Computed values

- I-42d MgGeP2(101) on I-42d CuGaSe2(101), fit 2: r2SCAN+rVV10 with HSE06 band edges (remark: this method missed its lab check) conduction-band edge of MgGeP2 above that of CuGaSe2 0.48 eV
- ZnTe(110)/GaSb(110) interface: r2SCAN+rVV10 (remark: this method missed its lab check) conduction-band edge of ZnTe above that of GaSb 0.64 eV [experimental value: the interface of GaSb with ZnTe: conduction band offset = 1.25 eV (ZnTe's edge is the higher, (110) face, crystalline ZnTe on GaSb(110), photoemission)]